Simulation summary

## sodium lithium neptunium oxide (NaLi3NpO5) (space group Cm, monoclinic)
PBEsol+SOC results
remark: another spin order may be lower
magnetic moment: 0.81 μB per formula unit

## manganese platinum boride (MnPt3B) (space group Pm-3m, cubic)
r2SCAN results
magnetic moment: 0.00 μB per formula unit

## Ta2FeRu3Al2 intermetallic (space group P-4m2, tetragonal)
r2SCAN results
magnetic moment: 0.00 μB per formula unit

## SrSnCrNbO6 (space group F-43m)
PBE+U results
remark: not the ground state
magnetic moment: 3.0 μB per formula unit

## Ga3O3(PO4) (space group R3m, rhombohedral)
r2SCAN results
magnetic moment: 0.00 μB per formula unit

## MgCu2-type BaRh2
r2SCAN results
magnetic moment: 0.52 μB per formula unit

## rubidium nickel iodide (RbNiI3) (space group P63/mmc, hexagonal)
r2SCAN results
remark: other calculations of this phase find no net moment
magnetic moment: 2.0 μB per formula unit

## BeZrO3 (space group R-3c)
HSE06 results
magnetic moment: 0.00 μB per formula unit

## Co2Fe5Pd (space group Imm2)
HISS results
remark: another spin order may be lower
magnetic moment: 19.61 μB per formula unit

## strontium zinc oxide (space group Pnma, orthorhombic)
r2SCAN+U results
magnetic moment: 0.00 μB per formula unit

## Rb2InAsCl6 (space group Fm-3m, cubic)
r2SCAN+rVV10 results
magnetic moment: 0.00 μB per formula unit

## Ca2FePt7P3 (space group I-4m2)
r2SCAN results
magnetic moment: 0.00 μB per formula unit